First-principles data

MnFe2P3O12 (space group C2/c) by r2SCAN+U => energy above hull 50 meV/atom, density 3.50 g/cm³
Mn4P6N12S (space group I-43m) by r2SCAN => energy above hull 0.0 meV/atom, cohesive energy 4.82 eV/atom, density 3.51 g/cm³
Ta2Rb4S11 (space group Pca21) by r2SCAN+rVV10 => energy above hull 3 meV/atom, cohesive energy 4.27 eV/atom, density 3.79 g/cm³, formation energy with spin-orbit coupling -1.104 eV/atom
ScLiPo2 (space group P-3m1) by r2SCAN+rVV10 => energy above hull 0.0 meV/atom, cohesive energy 3.79 eV/atom, density 7.05 g/cm³, formation energy with spin-orbit coupling -1.005 eV/atom
CoS2O8 (space group P1) by r2SCAN+U => energy above hull 141 meV/atom, density 2.92 g/cm³
ZnBa2AsN (space group P21/m) by r2SCAN+rVV10 => energy above hull 0.0 meV/atom, cohesive energy 3.77 eV/atom, density 5.54 g/cm³
TaGdBa2O6 (space group Fm-3m) by r2SCAN => energy above hull 0.0 meV/atom, cohesive energy 6.73 eV/atom, density 7.61 g/cm³, formation energy with spin-orbit coupling -3.420 eV/atom
HoBaLiS3 (space group Cmcm) by r2SCAN (remark: 4f levels left out) => energy above hull 0.0 meV/atom, density 4.78 g/cm³
InKFr2Br6 (space group Fm-3m) by r2SCAN+rVV10 => energy above hull 8 meV/atom, density 4.75 g/cm³, formation energy with spin-orbit coupling -1.641 eV/atom
AlTe (space group R-3m) by r2SCAN+rVV10 => energy above hull 4 meV/atom, cohesive energy 3.56 eV/atom, density 4.09 g/cm³, formation energy with spin-orbit coupling -0.429 eV/atom
HfPdTe2 (space group P21/c) by r2SCAN+rVV10 => energy above hull 42 meV/atom, cohesive energy 4.84 eV/atom, density 8.35 g/cm³, formation energy with spin-orbit coupling -0.795 eV/atom
FeYRbBr6 (space group C2) by r2SCAN+U+rVV10 => energy above hull 36 meV/atom, density 3.72 g/cm³
AgSr3Ba (space group Cm) by r2SCAN => energy above hull 8 meV/atom, cohesive energy 2.17 eV/atom, density 3.51 g/cm³
MnZnGeO4 (space group Pnma) by r2SCAN+U => energy above hull 23 meV/atom, density 5.19 g/cm³
CuCaO2 (space group C2/m) by r2SCAN => energy above hull 69 meV/atom, cohesive energy 4.86 eV/atom, density 4.62 g/cm³
CrMg6N5 (space group P63/mcm) by r2SCAN => energy above hull 127 meV/atom, cohesive energy 3.93 eV/atom, density 3.00 g/cm³
Ba4GeAs4 (space group P42/nmc) by r2SCAN+rVV10 => energy above hull 29 meV/atom, cohesive energy 3.98 eV/atom, density 5.09 g/cm³ [expt.: Ba4GeAs4 (P-43n): density = 5.04 g/cm³ (single crystal, measured density)]
Ba3PaF10 (space group Cmcm) by r2SCAN => energy above hull 0.0 meV/atom, cohesive energy 5.72 eV/atom, density 5.84 g/cm³, formation energy with spin-orbit coupling -4.197 eV/atom
MnP3O9 (space group Cc) by r2SCAN+U => energy above hull 14 meV/atom, density 2.98 g/cm³
CrCuSe2 (space group R3m) by r2SCAN => energy above hull 37 meV/atom, cohesive energy 3.69 eV/atom, density 5.95 g/cm³
VSn2TlCl8 (space group P-1) by r2SCAN+U+rVV10 => energy above hull 45 meV/atom, density 4.02 g/cm³, formation energy with spin-orbit coupling -1.232 eV/atom
TaBaTlS4 (space group P21/m) by r2SCAN+rVV10 => energy above hull 27 meV/atom, cohesive energy 5.01 eV/atom, density 5.22 g/cm³, formation energy with spin-orbit coupling -1.384 eV/atom
(CH3NH3)2KRuBr6 (space group P-3m1) by r2SCAN+rVV10 => energy above hull 54 meV/atom, cohesive energy 3.43 eV/atom, density 3.22 g/cm³
SnMnZnO4 (space group Imma) by r2SCAN+U => energy above hull 26 meV/atom, density 5.96 g/cm³, formation energy with spin-orbit coupling -1.877 eV/atom
Sn2Gd2O7 (space group Fd-3m) by r2SCAN => energy above hull 0.0 meV/atom, cohesive energy 5.93 eV/atom, density 7.67 g/cm³, formation energy with spin-orbit coupling -2.797 eV/atom
AlKGeO4 (space group P63) by r2SCAN => energy above hull 11 meV/atom, cohesive energy 5.28 eV/atom, density 3.14 g/cm³
PbCa3Te4 (space group Cmmm) by r2SCAN+rVV10 => energy above hull 16 meV/atom, cohesive energy 4.02 eV/atom, density 5.32 g/cm³, formation energy with spin-orbit coupling -1.518 eV/atom
Ga2Ca5P6 (space group Pbam) by r2SCAN => energy above hull 0.0 meV/atom, cohesive energy 3.93 eV/atom, density 3.06 g/cm³
K3P6N11 (space group P4132) by r2SCAN => energy above hull 0.0 meV/atom, cohesive energy 4.54 eV/atom, density 2.69 g/cm³
Hg4CsI (space group F-43m) by r2SCAN => energy above hull 89 meV/atom, cohesive energy 1.14 eV/atom, density 8.18 g/cm³, formation energy with spin-orbit coupling -0.465 eV/atom
Sr2OClF (space group C2/m) by r2SCAN => energy above hull 76 meV/atom, cohesive energy 5.00 eV/atom, density 3.67 g/cm³
ordered Ca3Sb1.5P0.5 (space group P21/c) by r2SCAN+rVV10 => energy above hull 63 meV/atom, cohesive energy 3.71 eV/atom, density 3.24 g/cm³, formation energy with spin-orbit coupling -1.191 eV/atom